Simulation summary

| crystal | functional | depth of the electron polaron state below the conduction band minimum [eV] | stabilization energy due to electron self-trapping [eV] |
|---|---|---|---|
| corundum-type Mg₄Ta₂O₉ | r²SCAN | 1.89 | 0.65 |